DFT results

Q: What does r2SCAN+rVV10 give for As₂Ge₂Se₅ (P3̄m1)?
A: The bulk modulus of elasticity is 41 GPa.